Computed values

- RhCuSi [P4/nmm]: r²SCAN unit cell volume 75.24 Å³, number of atoms in the cell 6, volume per atom 12.54 Å³
- SrPtH4 [Immm]: r²SCAN volume of the unit cell 148.0 Å³, number of formula units Z 2
- LaIr6Ge6 [P6/mmm]: r²SCAN unit-cell volume (13 atoms) 213.1 Å³
- Sn4C3Ge [P3m1]: rev-vdW-DF2 conventional cell volume (8 atoms) 152.1 Å³
- PbZnTe2 [R-3m]: GGA-PBEsol unit cell volume (hexagonal axes) 329.2 Å³, number of atoms in the cell 12, volume per atom 27.44 Å³
- MgZn3Ga2 [Immm]: r²SCAN cell volume 404.2 Å³, number of formula units Z 4, volume per atom 16.84 Å³
- HfZrNi4B4 [Cmmm]: GAM cell volume V (20 atoms) 199.2 Å³
- Ti2CuAl2 [R3m]: GGA-PBEsol unit cell volume (hexagonal axes, 15 atoms) 231.8 Å³, volume per atom 15.45 Å³
- La2Mn2CGe2 [C2/m]: GGA-PBEsol volume of the conventional unit cell (Z = 2) 252.2 Å³
- Rb2Zn2OSe2 [C2/m]: HSE volume of the conventional unit cell 343.3 Å³, number of atoms in the cell 14, volume per atom 24.52 Å³
- TlSe-type InTe: r2SCAN+rVV10 unit cell volume (16 atoms) 515.2 Å³
- ReNi [Pm-3m]: r²SCAN unit cell volume 25.06 Å³, number of formula units Z 1
- Mg(OH)F [Pnma]: HSE cell volume V (Z = 4) 145.9 Å³
- layered perovskite Li2SrTa2O7 [I4/mmm]: r²SCAN unit cell volume (24 atoms) 283.3 Å³
- CuMn3Ge4O12 [Immm]: r²SCAN conventional cell volume 384.8 Å³, number of formula units Z 2, volume per atom 9.620 Å³
- Ga2InBAs4 [Pm]: PET-OMAD-S (machine-learned potential) volume of the conventional unit cell 171.9 Å³, number of atoms in the cell 8, volume per atom 21.49 Å³
- Cs4RbF5 [C2/m]: GGA-PBE volume of the conventional unit cell 551.2 Å³, number of atoms in the cell 20
- GeMoO2 [Cmce]: vdW-DF-cx cell volume (Z = 8) 419.2 Å³
- Ti2PdAl8 [P4/mmm]: r²SCAN volume of the conventional unit cell (Z = 1) 175.7 Å³, volume per atom 15.97 Å³
- ScPb2BiO6 [Amm2]: GGA-PBE unit cell volume 303.5 Å³, number of atoms in the cell 20
- La2NSe [R-3m]: r²SCAN unit cell volume (hexagonal axes) 276.7 Å³, number of formula units Z 3, volume per atom 23.06 Å³
- ZrTiFe [Imma]: r²SCAN cell volume (Z = 4) 202.7 Å³
- Mn5Ni [P-62m]: r2SCAN+rVV10 volume of the conventional unit cell 61.56 Å³, number of atoms in the cell 6
- YSbSe4 [Pmn21]: HSE06+D3 conventional cell volume (Z = 2) 305.6 Å³, volume per atom 25.47 Å³